DFT results

| Crystal | Symmetry | Method | Result |
|---|---|---|---|
| Rb2PtAs2S6 | P-3 | r2SCAN+rVV10 | unit-cell volume 272.0 Å³; number of atoms in the cell 11; volume per atom 24.73 Å³ |
| Ba4TiSb4 | P4_2/nmc | r2SCAN+rVV10 | unit-cell volume (Z = 2) 723.2 Å³ |
| Li3GaI4 | I4/mmm | DFT (LDA) | unit-cell volume 429.5 Å³; number of formula units Z 2; volume per atom 26.84 Å³ |
| Hf3NbN4 | P-6m2 | hybrid DFT (HSE06) | unit-cell volume 90.22 Å³; number of atoms in the cell 8 |
| TiO2 | P42/nmc | DFT-PBE | unit-cell volume 61.20 Å³; number of formula units Z 2 |
| LaMg2Ag4 | I4/mmm | DFT (r2SCAN) | unit-cell volume 291.6 Å³; number of formula units Z 2 |
| NaNbN2 | Pna2_1 | DFT (r2SCAN) | unit-cell volume (Z = 4) 248.0 Å³ |
| SnHgSe2 | R-3m | DFT-PBEsol | unit-cell volume (hexagonal axes, Z = 3) 292.1 Å³ |
| LuScPt2Bi2 | R3m | PET-OMAD-S (machine-learned potential) | unit-cell volume (hexagonal axes, 18 atoms) 415.3 Å³ |
| RbNa2PtAu | I4mm | DFT (r2SCAN) | unit-cell volume 278.0 Å³; number of atoms in the cell 10 |
| HfRuSi | P-62m | PET-MAD-S 1.6 (machine-learned potential) | unit-cell volume (9 atoms) 139.6 Å³ |
| In4GaAlN6 | P3m1 | SCAN+rVV10 | unit-cell volume 166.6 Å³; number of formula units Z 1 |
| Cu2P4S11 | C2 | DFT (r2SCAN) | unit-cell volume (Z = 2) 721.5 Å³ |
| Sr3GaO | Pm-3m | HSEsol | unit-cell volume (Z = 1) 131.9 Å³ |
| B2 AlNi | - | DFT-PBE | unit-cell volume (2 atoms) 24.21 Å³ |
| ZrMo2AlN4 | P3m1 | DFT (r2SCAN) | unit-cell volume (Z = 1) 99.23 Å³ |
| HfMoPb2S4 | P-6m2 | optB88-vdW | unit-cell volume 185.1 Å³; number of formula units Z 1 |
| CaFe11O16 | Cm | r2SCAN+U | unit-cell volume 631.1 Å³; number of atoms in the cell 56 |
| ZrSi2 | Cmcm | DFT (r2SCAN) | unit-cell volume 201.0 Å³; number of formula units Z 4 |
| Ta2V4FeIr | Pm | PET-OMat-S (machine-learned potential) | unit-cell volume 115.6 Å³; number of formula units Z 1 |
| Sr2TeS | R-3m | DFT (r2SCAN) | unit-cell volume (hexagonal axes) 388.3 Å³; number of formula units Z 3 |
| lanthanum orthotantalate | C2/m | SevenNet-0 (machine-learned potential) | unit-cell volume (24 atoms) 407.4 Å³ |
| RbCu2Br3 | Cmcm | r2SCAN+rVV10 | unit-cell volume 650.9 Å³; number of formula units Z 4 |
| NaSbSe2 | C2/m | DFT (r2SCAN) | unit-cell volume (8 atoms) 205.7 Å³; volume per atom 25.72 Å³ |